Task: estimate the vdW-DF2 result for MgCr2O4 (Cmcm).
Answer: unit-cell volume (Z = 4) 279.4 Å³ and volume per atom 9.980 Å³

Task: estimate the DFT (r2SCAN) result for BeSi4C4 (R3m).
Answer: unit-cell volume (hexagonal axes, Z = 3) 281.3 Å³ and volume per atom 10.42 Å³

Q: What does DFT (r2SCAN) give for Ru2CuSn (Pma2)?
A: The unit-cell volume is 1170 Å³ and the number of atoms in the cell is 80.

Task: estimate the DFT (PBEsol) result for Sr2Cl2BrI (R3m).
Answer: unit-cell volume (hexagonal axes) 601.8 Å³, number of atoms in the cell 18 and volume per atom 33.43 Å³

Task: estimate the DFT (PBE) result for PbSnSTe (P4/mmm).
Answer: unit-cell volume 124.4 Å³, number of atoms in the cell 4 and volume per atom 31.09 Å³

Q: What does r2SCAN+rVV10 give for In3Ga4O9(AsO4) (R-3)?
A: The unit-cell volume (hexagonal axes) is 1431 Å³ and the number of formula units Z is 6.

Task: estimate the r2SCANh result for Li2SrSiS4 (I-42m).
Answer: unit-cell volume (16 atoms) 327.2 Å³

Task: estimate the PET-MAD-S 1.6 (machine-learned potential) result for KTl2Li3I3Br3 (Cm).
Answer: unit-cell volume 747.2 Å³ and number of atoms in the cell 24

Task: estimate the DFT (LDA) result for cubic perovskite BaNbO3.
Answer: unit-cell volume (5 atoms) 66.01 Å³

Task: estimate the DFT (PBEsol) result for L21 NbRu2Al.
Answer: unit-cell volume (16 atoms) 229.5 Å³

Task: estimate the MACE-MPA-0 (machine-learned potential) result for CdZnO2 (R-3m).
Answer: unit-cell volume (hexagonal axes, 12 atoms) 141.8 Å³

Q: What does MS-PBEl give for Pd6AgAu3Sb2 (Cm) (remark: doubtful: it relaxed to a cell whose proportions differ from the given one's by over 8%)?
A: The unit-cell volume is 397.5 Å³ and the number of formula units Z is 2.